Computed values

At the EAM (force field) level, the ZrPt$_{8}$(110) surface (I4/mmm, tetragonal) (d$_{slab}$ = 11.9 Å) shows a surface energy of 2.06 J/m2.

At the r²SCAN level, RbGa3P6O20 (C2221) shows an energy above hull of 0.0 meV/atom, a cohesive energy of 5.22 eV/atom and a density of 3.35 g/cm³.

At the r²SCAN+rVV10 with HSE06 band edges level, Te vacancy in TeSe5 (C2) (remark: further charges may be stable; From another starting structure this defect rearranged the whole cell, so a lower form exists, its energies are upper limits, and its levels may be wrong) shows a unpaired electrons (charge +2) of 0.00, a unpaired electrons (charge +1) of 1, a unpaired electrons (charge -1) of 1 and a unpaired electrons (charge -2) of 0.00.

At the SevenNet-0 (machine-learned potential) level, YSc$_{2}$In$_{3}$S$_{6}$ (C2/m, monoclinic) (remark: without LO-TO splitting) shows a highest zone-center phonon frequency of 252 cm-1.

According to r²SCAN, MnNi$_{2}$PdPt (P2$_{1}$/m, monoclinic) has a states at the Fermi level per eV per atom of its element (Mn 3d) of 0.21, a states at the Fermi level per eV per atom of its element (Ni 3d) of 1.04, a states at the Fermi level per eV per atom of its element (Pd 4d) of 0.37 and a states at the Fermi level per eV per atom of its element (Pt 5d) of 0.49.

According to r²SCAN, La$_{4}$IrGa$_{3}$ (Pmm2, orthorhombic) has a states at the Fermi level of 0.93 per eV per atom.

According to r²SCAN, Cr$_{2}$CN (Pmmn, orthorhombic) has a density of 6.593 g/cm³ and a mean distance to the nearest neighbour of 2.022 Å.

At the r²SCAN level, MgGaF5 (P212121) (at 600 K) shows a frequency below which heat is carried in 100 nm grains (50%) of 66 cm-1 and a frequency below which heat is carried in 100 nm grains (90%) of 189 cm-1.

At the r²SCAN+rVV10 level, C$_{12}$H$_{12}$Br$_{2}$CdN$_{4}$O$_{6}$ (Fdd2, orthorhombic) shows a gap slope with pressure of -61.4 meV/GPa, a calculated gap slope with log volume of 0.87 eV, a calculated least direct gap slope with log volume of 0.87 eV and a hydrostatic bulk modulus of 14.1 GPa.

At the r²SCAN with HSE06 band edges level, the interface between HfGa$_{3}$ and Ge(001) (remark: this method failed its lab check) shows an electron barrier of 0.51 eV and a hole barrier of 0.14 eV.

At the r²SCAN+U level, iron(II) carbonate (C2/c, monoclinic) shows a mean phonon frequency (Fe) of 197 cm-1, a mean phonon frequency (C) of 1008 cm-1 and a mean phonon frequency (O) of 526 cm-1.

At the r²SCAN level, Ti$_{4}$AgBi (Cmmm, orthorhombic) shows a states at the Fermi level of 0.54 per eV per atom.

At the r²SCAN+U shifted to the HSE06 gap level, Ca$_{3}$Ti$_{2}$Si$_{4}$O$_{14}$ (C2/c, monoclinic) shows a calculated onset above band gap of 0.01 eV, an onset of direct absorption at 10 per μm of 5.61 eV, a direct absorption at 589 nm of 0.00 per μm and an efficiency of an ideal solar cell 0.5 μm thick by direct absorption of 7.3 %.

According to PBEsol, Ca2RhLiN (P4/mmm) has a volume of 18.9 Å³/atom.

At the r²SCAN level, Lu$_{2}$PtSi (Amm2, orthorhombic) shows a unscreened plasma energy of free electrons of 3.29 eV, a least unscreened plasma energy over polarisations of 2.14 eV, a lowest plasmon of 15.51 eV, a sunlight absorbed by an opaque piece of 45 %, a daylight through a 10 nm film of 25 % and a width of hyperbolic range of 0.00 eV.

At the HSE06 level, vacancy-ordered double perovskite Cs2HfBr6 (Fm-3m) shows a calculated least direct gap of 4.39 eV, a calculated band gap with spin-orbit coupling of 4.22 eV and a calculated least direct gap with spin-orbit coupling of 4.22 eV.

According to r²SCAN, Sr$_{2}$PtO$_{4}$ (Cmce, orthorhombic) has a calculated band gap of 0.48 eV.

According to PBEsol+DMFT, NiPt (Pmma, orthorhombic) (P = 3 GPa) has a calculated band gap of 0.00 eV. Measurements on Pt0.5Ni0.5 (alloy, disordered fcc, Fm-3m) at ambient pressure find a band gap of 0 eV (a metal, no gap).

At the r²SCAN level, Eu(BF$_{4}$)$_{2}$ (C2/m, monoclinic) shows an energy above hull of 0.0 meV/atom, a cohesive energy of 5.39 eV/atom and a density of 4.27 g/cm³.

At the HSE06 level, Na$_{4}$Ni$_{2}$Si$_{19}$ (P4$_{2}$32, cubic) shows a net magnetic moment of 0.00 μB/atom.

At the r²SCAN level, Ca2(AsO4)Cl (Pbcm) (at 300 K) shows a lattice thermal conductivity (a) of 1.8 W/(m K), a lattice thermal conductivity (b) of 3.2 W/(m K) and a lattice thermal conductivity (c) of 1.9 W/(m K).

According to r²SCAN, Cu6ZnGe (P-6m2) has a unscreened plasma energy of free electrons of 7.03 eV, a least unscreened plasma energy over polarisations of 6.51 eV, a lowest plasmon of 13.87 eV, a plasmonic quality −ε1/ε2 at 633 nm of 1.5, a sunlight absorbed by an opaque piece of 24 % and a daylight through a 10 nm film of 34 %.

According to r²SCAN+rVV10 with HSE06 band edges, cubic Li$_{2}$S(111)/cubic ThO$_{2}$(111) has a valence offset (film less substrate) of 1.11 eV and a conduction offset (film less substrate) of -0.595 eV.

According to r²SCAN+rVV10, Ca2Sc3Bi4 (P21/c) has a log moment slope with log volume of 0.28 and a hydrostatic bulk modulus of 54.7 GPa.

At the r²SCAN level, RbYS$_{4}$ (P4/nbm, tetragonal) (at a temperature of 300 K) shows a cubic forces at classical thermal displacements percent of harmonic of 19, a four phonon percent of heat carrying phonons scattering of 9 and a tunnelling percent of conductivity of 6.

According to r²SCAN+rVV10, C13H18BrNO2 (P21) has an energy above hull of 127 meV/atom, a cohesive energy of 4.66 eV/atom and a density of 1.54 g/cm³.

According to SG4, Pb$_{3}$CdSnTe$_{5}$ (R3m, rhombohedral) (remark: doubtful: the gap is so narrow that the bands may be inverted) has a mean electron effective mass of 0.11 m_e.

At the r²SCAN level, MgVBe$_{2}$ (P3m1, trigonal) shows a volume of 13.1 Å³/atom.

At the r²SCAN level, the Ti$_\text{Hf}$–V$_\text{Hf}$ center in baddeleyite-type hafnium dioxide (remark: the host may rearrange around Ti_Hf–v_Hf(0); the host may rearrange around Ti_Hf–v_Hf(-1); Ti_Hf–v_Hf can rearrange into a lower defect) shows a transition level above valence band (0/-1) of 1.13 eV.

According to r²SCAN, Cs$_{4}$La$_{3}$YO$_{8}$ (R$\bar{3}$m, rhombohedral) has a distance to the next valence band of 0.00 eV.

According to the study of a defect (r²SCAN, against HSE06's band edges), the O$_\text{i}$ defect in Cd$_{2}$GeSiP$_{4}$ (I$\bar{4}$, tetragonal) has a defect's formation energy in mid-gap, under the growth that favours it of 2.01 eV and an interstitial's formation energy in mid-gap, from its element of -2.25 eV.

According to r²SCAN+rVV10, a-H-Si-C-N (23 at.% Si, 15 at.% C and 12 at.% N, balance H, density 2.273 g/cm³) (remark: a learned potential made the glass) has a Young's modulus of 126 GPa, a mean bond length of 1.819 Å, a formation energy of -0.201 eV/atom and a pressure of 12 GPa.